Calculations on PdHfTe2 in P21/c with r²SCAN+rVV10 yield a conventional cell volume (Z = 4) of 429.8 Å³.
Calculations on cupric oxide in P4_2/mmc with PBEsol yield a conventional cell volume (Z = 2) of 42.83 Å³ and a volume per atom of 10.71 Å³.